DFT results

According to r2SCAN+rVV10, ScC3Bi4 (P4/mmm) has a total spin moment of 0.00 μB per formula unit.

At the r²SCAN level, Sr16Nb7SbO24N8 (Amm2) shows a total spin moment of 0.00 μB per formula unit.

At the r2SCAN+rVV10 level, silicon dicarbide (Pbam) shows a total spin moment of 0.00 μB per formula unit.

According to rMS-RPBEl, Mg3Co4Ga (P4/mmm) (remark: doubtful: it relaxed to a cell whose proportions differ from the given one's by over 8%; another spin order may be lower) has a total spin moment of 2.73 μB per formula unit.

According to PBE, cementite (Fe3C) (Pnma) has a total spin moment of 5.51 μB per formula unit.

At the AM05 level, CaRuO4F (C2/m) (remark: other calculations of this phase find no net moment) shows a total spin moment of 1.02 μB per formula unit.

According to HSE06, Li15CuAl16O32 (P3m1) has a total spin moment of 0.00 μB per formula unit.

At the r²SCAN level, Ti5Si3C (P63/mcm) shows a total spin moment of 0.00 μB per formula unit.

At the PBE+U level, lithium nickel vanadate (Imma) shows a total spin moment of 0.00 μB per formula unit.

At the r²SCAN level, Sr2CaB2N4 (R-3m) shows a total spin moment of 0.00 μB per formula unit.

At the r²SCAN level, WC-type hafnium monosulfide shows a total spin moment of 0.00 μB per formula unit.

At the r²SCAN level, Gd2P3N7 (P-421m) shows a total spin moment of 0.00 μB per formula unit.